DFT results

Q: What does r2SCAN+D4 give for 2H-WTe$_{2}$?
A: The unit cell volume is 155.4 Å³ and the number of formula units Z is 2.

Task: estimate the r²SCAN result for CaCAs2 (R-3m).
Answer: unit cell volume (hexagonal axes) 360.3 Å³ and number of formula units Z 3

Q: What does GGA-PBE give for Rb2Se5 (P212121)?
A: The unit cell volume (28 atoms) is 1003 Å³.

Q: What does optB88-vdW give for SnWTe4 (P-6m2)?
A: The unit cell volume (Z = 1) is 181.4 Å³.